Q: What does HSE06+D3 give for SbOBr (space group P4/nmm)?
A: The volume of the conventional unit cell (Z = 2) is 113.8 Å³.

Q: What does HSE12 give for AgPt2 (space group P-3m1, no. 164)?
A: The unit-cell volume (Z = 1) is 47.08 Å³ and the volume per atom is 15.69 Å³.